DFT results

tetragonal cesium potassium technetium oxide (CsK2TcO4) (I-42m) / DFT (r2SCAN) / energy above hull (E_hull) 0.0 meV/atom / cohesive energy 4.24 eV atom⁻¹ / ρ 3.68 g cm⁻³
triclinic lanthanum bismuth oxide (La2Bi7O14) (P1) / r²SCAN+rVV10 / energy above hull (E_hull) 69 meV/atom / cohesive energy 4.68 eV atom⁻¹ / ρ 8.23 g cm⁻³ / formation energy with SOC -1.685 eV atom⁻¹
orthorhombic cesium gold arsenide (CsAuAs) (Cmce) / r²SCAN+rVV10 / energy above hull (E_hull) 0.0 meV/atom / cohesive energy 3.13 eV atom⁻¹ / ρ 7.01 g cm⁻³ / formation energy with SOC -0.568 eV atom⁻¹
BaSrMgSi2O7 (P21) / DFT (r2SCAN) / energy above hull (E_hull) 1 meV/atom / cohesive energy 6.13 eV atom⁻¹ / ρ 3.98 g cm⁻³
monoclinic H2O8Se2Zn (P21/c) / DFT (r2SCAN) / energy above hull (E_hull) 15 meV/atom / cohesive energy 3.50 eV atom⁻¹ / ρ 3.70 g cm⁻³
monoclinic zinc ruthenium oxide (ZnRuO4) (P2/c) / DFT (r2SCAN) / energy above hull (E_hull) 45 meV/atom / cohesive energy 4.31 eV atom⁻¹ / ρ 6.01 g cm⁻³
trigonal CsO6SbTe (P312) / DFT (r2SCAN) / energy above hull (E_hull) 34 meV/atom / cohesive energy 4.00 eV atom⁻¹ / ρ 4.84 g cm⁻³ / formation energy with SOC -1.482 eV atom⁻¹
Cu2Mg(PO4)2 (P1) / r²SCAN+U / energy above hull (E_hull) 0.0 meV/atom / ρ 3.99 g cm⁻³
orthorhombic strontium calcium lead sulfide (SrCa2PbS4) (Imma) / r²SCAN+rVV10 / energy above hull (E_hull) 21 meV/atom / cohesive energy 4.74 eV atom⁻¹ / ρ 4.21 g cm⁻³ / formation energy with SOC -1.985 eV atom⁻¹
orthorhombic ordered BaTe0.5Se0.5 (Pmmn) / r²SCAN+rVV10 / energy above hull (E_hull) 16 meV/atom / cohesive energy 4.65 eV atom⁻¹ / ρ 5.05 g cm⁻³ / formation energy with SOC -2.235 eV atom⁻¹
orthorhombic lutetium aluminum oxide (LuAlO3) (Cmcm) / DFT (r2SCAN) / energy above hull (E_hull) 112 meV/atom / cohesive energy 6.79 eV atom⁻¹ / ρ 6.87 g cm⁻³ [measured: LuAlO3 (perovskite, Pnma): density 8.34 g/cm³ (single crystal)]
triclinic C8H9NOS (P-1) / r²SCAN+rVV10 / energy above hull (E_hull) 189 meV/atom / cohesive energy 4.80 eV atom⁻¹ / ρ 1.45 g cm⁻³
monoclinic rubidium strontium vanadium sulfide (RbSrVS4) (P21/m) / r²SCAN+rVV10 / energy above hull (E_hull) 0.0 meV/atom / cohesive energy 4.45 eV atom⁻¹ / ρ 3.08 g cm⁻³
rhombohedral lithium lead neptunium oxide (Li2PbNpO6) (R3) / DFT (r2SCAN) / energy above hull (E_hull) 45 meV/atom / cohesive energy 4.93 eV atom⁻¹ / ρ 7.66 g cm⁻³ / formation energy with SOC -2.194 eV atom⁻¹
trigonal cesium lanthanum copper bromide (Cs2LaCuBr6) (P-3m1) / r²SCAN+rVV10 / energy above hull (E_hull) 56 meV/atom / cohesive energy 3.67 eV atom⁻¹ / ρ 4.58 g cm⁻³
Na2SrZn2S4 (C2/m) / DFT (r2SCAN) / energy above hull (E_hull) 45 meV/atom / cohesive energy 3.46 eV atom⁻¹ / ρ 3.08 g cm⁻³
triclinic cobalt protactinium neptunium sulfide (CoPaNpS4) (P-1) / DFT (r2SCAN) / energy above hull (E_hull) 78 meV/atom / cohesive energy 5.51 eV atom⁻¹ / ρ 7.23 g cm⁻³ / formation energy with SOC -1.591 eV atom⁻¹
Na3LiPu2Se6 (C2/m) / r²SCAN+rVV10 / energy above hull (E_hull) 12 meV/atom / cohesive energy 3.91 eV atom⁻¹ / ρ 5.79 g cm⁻³ / formation energy with SOC -1.540 eV atom⁻¹
PbNpIrO6 (P-31c) / DFT (r2SCAN) / energy above hull (E_hull) 107 meV/atom / cohesive energy 5.37 eV atom⁻¹ / ρ 8.97 g cm⁻³ / formation energy with SOC -1.881 eV atom⁻¹
tetragonal potassium barium plutonium oxide (K2BaPu2O7) (I4/mmm) / r²SCAN+U / energy above hull (E_hull) 6 meV/atom / ρ 6.56 g cm⁻³
trigonal manganese uranium iodide (MnUI6) (P-31m) / r²SCAN+U+rVV10 / energy above hull (E_hull) 3 meV/atom / ρ 5.35 g cm⁻³ / formation energy with SOC -0.962 eV atom⁻¹
hexagonal Cu6GeMoS8 (P63mc) / DFT (r2SCAN) / energy above hull (E_hull) 0.0 meV/atom / cohesive energy 4.03 eV atom⁻¹ / ρ 4.45 g cm⁻³
monoclinic SSe2 (C2) / r²SCAN+rVV10 / energy above hull (E_hull) 35 meV/atom / cohesive energy 2.79 eV atom⁻¹ / ρ 4.04 g cm⁻³
monoclinic C14H12N2O2 (P21/c) / r²SCAN+rVV10 / energy above hull (E_hull) 241 meV/atom / cohesive energy 5.14 eV atom⁻¹ / ρ 1.46 g cm⁻³
triclinic Cl8Ge2MnTl (P-1) / r²SCAN+U+rVV10 / energy above hull (E_hull) 132 meV/atom / ρ 3.52 g cm⁻³ / formation energy with SOC -1.024 eV atom⁻¹
InS (I4/mmm) / DFT (r2SCAN) / energy above hull (E_hull) 44 meV/atom / cohesive energy 3.34 eV atom⁻¹ / ρ 5.46 g cm⁻³ [measured: InS (Pnnm): density 5.18 g/cm³]
VAtO5 (Cc) / r²SCAN+rVV10 / energy above hull (E_hull) 39 meV/atom / ρ 6.02 g cm⁻³ / formation energy with SOC -1.341 eV atom⁻¹
monoclinic lanthanum manganese vanadium oxide (La2MnVO6) (P21/c) / r²SCAN+U / energy above hull (E_hull) 0.0 meV/atom / ρ 6.38 g cm⁻³
monoclinic Cl2HfI4Tl2 (C2/m) / r²SCAN+rVV10 / energy above hull (E_hull) 7 meV/atom / cohesive energy 3.43 eV atom⁻¹ / ρ 6.21 g cm⁻³ / formation energy with SOC -1.177 eV atom⁻¹
cubic ClO5PRb6 (F-43m) / DFT (r2SCAN) / energy above hull (E_hull) 65 meV/atom / cohesive energy 3.77 eV atom⁻¹ / ρ 3.33 g cm⁻³
trigonal GaGeSbSe (P3m1) / r²SCAN+rVV10 / energy above hull (E_hull) 73 meV/atom / cohesive energy 3.41 eV atom⁻¹ / ρ 5.22 g cm⁻³ / formation energy with SOC -0.264 eV atom⁻¹
monoclinic cesium thulium bismuth sulfide (Cs3TmBi2S6) (C2/m) / r²SCAN+rVV10 (remark: 4f levels left out) / energy above hull (E_hull) 0.0 meV/atom / ρ 5.56 g cm⁻³ / formation energy with SOC -1.301 eV atom⁻¹